Computed values

At the GGA-PBEsol level, Fe3Ni4Ga [I4/mmm] shows a magnetic moment of 9.18 μB per formula unit.